DFT results

## Li6TlSn8Br24 [C2, no. 5]
HSEsol results
conventional cell volume (Z = 4): 4931 Å³

## TiTa [P-6m2, no. 187]
rev-vdW-DF2 results
conventional cell volume (Z = 1): 35.54 Å³
volume per atom: 17.77 Å³

## MnOs4Co2Pd [I4/mmm, no. 139]
hybrid DFT (HSE06) results
remark: doubtful: the cell isn't fully relaxed
conventional cell volume: 217.3 Å³
number of atoms in the cell: 16

## TiSi3C4 [P-4m2]
DFT-PBE results
conventional cell volume (8 atoms): 89.84 Å³
volume per atom: 11.23 Å³

## VPt3 [Pm-3m]
DFT (r2SCAN) results
conventional cell volume (4 atoms): 59.23 Å³

## SrAg5Se4 [Immm]
PET-OMat-S (machine-learned potential) results
conventional cell volume: 494.0 Å³
number of atoms in the cell: 20

## Ru2AlGa [P4/mmm]
r²SCAN-L results
conventional cell volume: 54.06 Å³
number of formula units Z: 1

## Zn2SiO4 [I4/mmm, no. 139]
TM results
conventional cell volume (14 atoms): 129.6 Å³

## AgCu2Sn [P-6m2, no. 187]
DFT (LDA) results
conventional cell volume (4 atoms): 67.74 Å³

## Y2ScTe2 [P4/mbm]
MACE-MPA-0 (machine-learned potential) results
conventional cell volume (10 atoms): 265.2 Å³

## GaAl2As3 [Imm2]
MACE-MPA-0 (machine-learned potential) results
conventional cell volume: 281.8 Å³
number of atoms in the cell: 12

## SrCa2Zn8Ga [R-3m, no. 166]
PET-OMat-S (machine-learned potential) results
conventional cell volume (hexagonal axes, Z = 3): 712.7 Å³

## SnGe5 [P-4m2, no. 115]
hybrid DFT (HSE06) results
conventional cell volume: 298.1 Å³
number of formula units Z: 2
volume per atom: 24.84 Å³

## Hf2MoAl3 [P63/mmc]
DFT (r2SCAN) results
conventional cell volume: 210.0 Å³
number of atoms in the cell: 12

## BaMgF2Br2 [Cm, no. 8]
PET-MAD-S 1.6 (machine-learned potential) results
conventional cell volume (Z = 4): 565.1 Å³

## Co2Pt2PbGe [P-6m2]
DFT (r2SCAN) results
remark: doubtful
conventional cell volume: 96.13 Å³
number of atoms in the cell: 6